DFT results

r2SCAN+rVV10 gives tetragonal Y8SnBi5 [I-4] a minimum Y–Sn interatomic distance of 3.08 angstrom and a minimum Y–Bi interatomic distance of 3.13 angstrom. r2SCAN predicts that monoclinic Ca3LaGaSb4 [Cc] has a computed bandgap of 0.24 eV. r2SCAN gives tetragonal Pd5ZnSe [P4/mmm] a percent a-axis strain at 1% volumetric strain of 0.33 and a relative change in cell parameter c (%) for a relative volume change of 1% of 0.33. r2SCAN+U gives orthorhombic ZnFeRhO4 [Imma] (T/K = 300) a lattice contribution to the thermal conductivity along a within one grain of size 100 nm of 11 W m⁻¹ K⁻¹, a b-axis lattice thermal conductivity of a single 100 nm grain of 13 W m⁻¹ K⁻¹ and a single-grain lattice thermal conductivity κl (c axis, 100 nm grain) of 8.7 W m⁻¹ K⁻¹. PET-OMAD-S+D3(BJ) (machine-learned potential) gives orthorhombic K2MgTe2 [Ibam] a lowest zone-center optical phonon frequency (negative if imaginary) of 46.96 cm⁻¹. r2SCAN gives cubic FeZn6 [Fm-3m] a shear modulus of 42.9 GPa, a Young modulus of 112 GPa, a Poisson ratio (ν) of 0.30, a density of 7.33 g/cm^3, a bulk modulus under hydrostatic loading of 95.2 GPa and an AU of 1.4. mBEEF gives tetragonal HfFe2B2 [I4/mmm] a near-Fermi-level density of states (DOS, window half-width ≈ 0.4 eV) of 0.343 states/eV per atom and a largest on-site spin moment of 1.894 μB. MACE-MPA-0 (machine-learned potential) gives hexagonal WMoRh6 [P-6m2] a ΔEf of -0.25 eV per atom. HSE06 + spin-orbit coupling gives electron carriers in monoclinic Cd2Sn2SbP3 [C2] a 900 K Seebeck coefficient when doped to 1e+18 carriers per cubic centimeter of -321 μV/K, a 900 K Seebeck coefficient when doped to 1e+19 carriers per cubic centimeter of -157 μV/K and a 900 K Seebeck coefficient when doped to 1e+20 carriers per cubic centimeter of -98 μV/K. r2SCAN+rVV10 shifted to the HSE06 gap gives tetragonal CuGa4AlTe8 [P-42m] a zero-frequency electronic refractive index of 3.11, an electronic dielectric constant of 9.67, a real refractive index (589 nm) of 3.44, a birefringence in the long-wavelength limit of 0.097, a Δn at 589 nm of 0.532 and a threshold energy for direct absorption of 1 per micrometer of 1.18 eV. r2SCAN gives Rb2CdNpO6 [Fm-3m] a ΔEf of -2.04 eV per atom. PBEsol gives tetragonal Mg2GeO4 [I-42d] (lattice parameters set to Mg2SiO4 values) (remark: doubtful) a mean nearest-neighbour distance of 1.830 angstrom and a mean Ge-site bond distance (CN = 4) of 1.769 angstrom.